{"compound": "tetragonal Mo2IrNi", "space_group": "I4/mmm", "method": "DFT (r2SCAN)", "V/N [Å³ per atom]": 13.9}
{"compound": "amorphous cobalt-silicon-boron (58 at.% Co, 18 at.% Si and 24 at.% B)", "method": "DFT (r2SCAN)", "remark": "a learned potential made the glass", "mass density ρm [g/cc]": 7.28}
{"compound": "La4Pt2I3", "space_group": "P-3m1", "method": "r2SCAN+rVV10", "imaginary part of the interband dielectric function at 0.5 eV": 25, "imaginary part of the interband dielectric function at 0.75 eV": 24, "imaginary part of the interband dielectric function at 1 eV": 8.0, "imaginary part of the interband dielectric function at 1.25 eV": 8.2, "imaginary part of the interband dielectric function at 1.5 eV": 7.5, "imaginary part of the interband dielectric function at 2 eV": 5.1}
{"compound": "orthorhombic YbNiGe2", "space_group": "Immm", "method": "DFT (r2SCAN)", "avg. Bader charge (Yb) [e]": 1.43, "avg. Bader charge (Ni) [e]": -0.51, "avg. Bader charge (Ge) [e]": -0.46}
{"compound": "CsSmZnTe3", "space_group": "Cmcm", "system": "(001) surface, ending in half a plane of CsZnTe over Te", "method": "r2SCAN+rVV10", "remark": "4f levels left out", "scalar surface stress ½ Tr f (positive if tensile) [N/m]": 0.1}
{"compound": "C6H2Br2Cl3NO", "space_group": "P21/c", "method": "r2SCAN+rVV10", "formation energy [eV/atom]": -0.12}
{"compound": "alpha-Al2O3", "space_group": "R-3c", "system": "C on Al's site next to a vacancy of O", "method": "PBE0", "remark": "C_Al–v_O(-1) can rearrange into a lower defect; C_Al–v_O can rearrange into a lower defect", "E_bind (C_Al′ + V_O^{×} ⇌ (C_Al–V_O)′, energy cost of separating the pair) [eV]": 2.51}
{"compound": "MnIn2TiO6", "space_group": "R3", "method": "r2SCAN+U", "elastic constant C11 [GPa]": 292, "elastic constant C12 [GPa]": 154, "elastic constant C13 [GPa]": 106, "elastic constant C33 [GPa]": 220, "elastic constant C44 [GPa]": 57.1, "elastic constant C14 [GPa]": 14.7}
{"compound": "monolayer MoSe2 on NbSe2", "method": "r2SCAN+rVV10 with HSE06 band edges", "remark": "this method failed a lab check: a barrier's change between two contacts, against spectra", "Schottky barrier to the conduction band [eV]": 1.64, "Schottky barrier to the valence band [eV]": 0.160}
{"compound": "tetragonal BaAuGa2Ge", "space_group": "P4mm", "method": "DFT (r2SCAN)", "mean Ba Bader volume [Å³]": 25.6, "mean Au Bader volume [Å³]": 26.7, "mean Ga Bader volume [Å³]": 20.0, "mean Ge Bader volume [Å³]": 21.1}
{"compound": "LaOsSbO6", "space_group": "P312", "method": "optPBE-vdW", "V/N [Å³ per atom]": 14.5}
{"compound": "tetragonal HfPdAg", "space_group": "P4/nmm", "method": "DFT (r2SCAN)", "450 nm reflectance [%]": 45, "550 nm reflectance [%]": 44, "633 nm reflectance [%]": 43, "650 nm reflectance [%]": 43}